- Ba3CoScO6 [R-3c]: r2SCAN+U mass-specific isochoric heat capacity at 298 K 0.370 J/g·K
- ZnZrNb₂O₈ [P2]: r²SCAN mass-specific isochoric heat capacity at 298 K 0.484 J/g·K
- CsIOF4 [Pnma]: r²SCAN mass-specific isochoric heat capacity at 298 K 0.426 J/g·K
- lithium orthothiostannate [Pnma]: r²SCAN mass-specific isochoric heat capacity at 298 K 0.717 J/g·K
- CuBe₂GaSe₄ [I-42m]: r²SCAN mass-specific isochoric heat capacity at 298 K 0.375 J/g·K
- RbKNa2S2 [P4mm]: r2SCAN+rVV10 mass-specific isochoric heat capacity at 298 K 0.607 J/g·K
- MnIn(BO3)2 [P-1]: r2SCAN+U mass-specific isochoric heat capacity at 298 K 0.543 J/g·K
- Pb2As3O6Br [P21/m]: r²SCAN mass-specific isochoric heat capacity at 298 K 0.302 J/g·K
- InGa₂F₉ [P321]: r²SCAN mass-specific isochoric heat capacity at 298 K 0.579 J/g·K
- BaAg₂GeSe₂S₂ [C2]: r2SCAN+rVV10 mass-specific isochoric heat capacity at 298 K 0.291 J/g·K
- PdCr2O6 [Pnnm]: r2SCAN+U mass-specific isochoric heat capacity at 298 K 0.518 J/g·K
- BaNdGaO₄ [P2₁2₁2₁]: r²SCAN mass-specific isochoric heat capacity at 298 K 0.347 J/g·K
- Ba3NF3 [P21/m]: r²SCAN mass-specific isochoric heat capacity at 298 K 0.340 J/g·K
- MnSc₂TeO₈ [Cmmm]: r2SCAN+U mass-specific isochoric heat capacity at 298 K 0.543 J/g·K
- MgScCrS₄ [Imma]: r²SCAN mass-specific isochoric heat capacity at 298 K 0.618 J/g·K
- CdSb₂O₆ [P-31m]: r²SCAN mass-specific isochoric heat capacity at 298 K 0.366 J/g·K
- CuAlGeTe4 [I-4]: r2SCAN+rVV10 mass-specific isochoric heat capacity at 298 K 0.246 J/g·K